DFT results

We ran LDA on rock-salt GeS [Fm-3m] and found that its volume of the unit cell is 148.0 Å³, its number of atoms in the cell is 8 and its volume per atom is 18.50 Å³. We ran LDA on InAsS [Pnma] and found that its volume of the unit cell (Z = 4) is 273.1 Å³ and its volume per atom is 22.76 Å³. We ran LDA on SrPbRu$_{2}$O$_{6}$ [P4/mmm] (remark: doubtful) and found that its volume of the unit cell is 117.6 Å³ and its number of atoms in the cell is 10. When orthorhombic strontium chromium ruthenium oxide Sr2CrRuO6 [Cmc2_1] is calculated with r2SCAN+U, the volume of the unit cell (40 atoms) is 496.0 Å³. We ran r²SCAN on BaMo$_{2}$As$_{2}$ [I4/mmm] and found that its volume of the unit cell is 222.7 Å³ and its number of atoms in the cell is 10. We ran MACE-MPA-0 (machine-learned potential) on RhInBi [F-43m] and found that its volume of the unit cell is 283.1 Å³, its number of formula units Z is 4 and its volume per atom is 23.59 Å³. We ran PET-OMat-S (machine-learned potential) on YVB$_{4}$ [P6/mmm] and found that its volume of the unit cell (Z = 1) is 58.22 Å³ and its volume per atom is 9.704 Å³. When w-BN [P6$_{3}$mc] is calculated with PBE, the volume of the unit cell is 23.82 Å³ and the number of formula units Z is 2. We ran r²SCAN on NaICl$_{4}$ [P4/mbm] and found that its volume of the unit cell (Z = 2) is 347.4 Å³. When Ca$_{2}$NiZn [P2$_{1}$/m] is calculated with r²SCAN, the volume of the unit cell is 190.6 Å³ and the number of atoms in the cell is 8. When B1 CdO is calculated with TM, the volume of the unit cell (8 atoms) is 105.4 Å³. When GeBiSbSe$_{4}$ [I-4m2] is calculated with LDA, the volume of the unit cell is 357.5 Å³ and the number of atoms in the cell is 14. When 1T-TiTe$_{2}$ is calculated with HSEsol, the volume of the unit cell is 78.51 Å³ and the number of atoms in the cell is 3. When Cu$_{2}$SO$_{5}$ [C2/m] is calculated with MACE-MPA-0 (machine-learned potential), the volume of the unit cell is 400.0 Å³ and the number of formula units Z is 4. When NbV3O8 [Amm2] is calculated with HSE06, the volume of the unit cell (Z = 2) is 249.8 Å³. When CdFe$_{2}$F$_{8}$ [I422] is calculated with PBE+U, the volume of the unit cell is 291.5 Å³ and the number of formula units Z is 2. We ran MS0 on MgTi2N [C2/m] and found that its volume of the unit cell is 116.9 Å³, its number of atoms in the cell is 8 and its volume per atom is 14.62 Å³. When Sc3RuAl2 [P4/mmm] is calculated with r2SCAN+D3(BJ)-ATM, the volume of the unit cell (6 atoms) is 108.5 Å³ and the volume per atom is 18.08 Å³. We ran SevenNet-l3i5 (machine-learned potential) on BeZn3S3Se [R3m] and found that its volume of the unit cell (hexagonal axes, Z = 3) is 470.6 Å³. We ran PET-MAD-S 1.6 (machine-learned potential) on TaMoAs2 [P21/m] and found that its volume of the unit cell (8 atoms) is 136.6 Å³. We ran PBEsol on Al$_{5}$N$_{3}$PAs [R3m] and found that its volume of the unit cell (hexagonal axes) is 420.1 Å³, its number of formula units Z is 3 and its volume per atom is 14.00 Å³. When Pb$_{2}$MnO$_{4}$ [P-42$_{1}$c] is calculated with revTPSS, the volume of the unit cell (56 atoms) is 844.5 Å³. When Tl$_{2}$TeI$_{2}$Br$_{4}$ [I4/m] is calculated with r2SCAN+rVV10, the volume of the unit cell is 623.0 Å³, the number of atoms in the cell is 18 and the volume per atom is 34.61 Å³. When tetragonal barium iron tin oxide Ba2FeSnO6 [P4/mmm] is calculated with PBE, the volume of the unit cell is 137.9 Å³, the number of atoms in the cell is 10 and the volume per atom is 13.79 Å³. When C$_{4}$Cl$_{3}$CoO$_{4}$Sn [R3] is calculated with HSE06+D3, the volume of the unit cell (hexagonal axes) is 822.9 Å³ and the number of formula units Z is 3. We ran r²SCAN on Sc$_{2}$ZrGa$_{9}$ [P4/mmm] and found that its volume of the unit cell (12 atoms) is 203.3 Å³. We ran MACE-MPA-0 (machine-learned potential) on SnTe2O6 [Pa-3] and found that its volume of the unit cell (36 atoms) is 659.4 Å³. We ran r2SCAN+rVV10 on TlF [P-43m] and found that its volume of the unit cell is 166.6 Å³ and its number of atoms in the cell is 8. We ran r2SCANh on K$_{3}$NaLuTaO$_{6}$ [C2] and found that its volume of the unit cell (24 atoms) is 345.4 Å³ and its volume per atom is 14.39 Å³. We ran r2SCAN+rVV10 on pyrite-type ZnSe$_{2}$ and found that its volume of the unit cell (12 atoms) is 247.4 Å³. When InGaF$_{6}$ [R-3] is calculated with r²SCAN, the volume of the unit cell (hexagonal axes) is 310.0 Å³ and the number of formula units Z is 3. We ran PET-OMat-S (machine-learned potential) on TaNb$_{2}$C$_{3}$ [P-6m2] and found that its volume of the unit cell (Z = 1) is 70.23 Å³.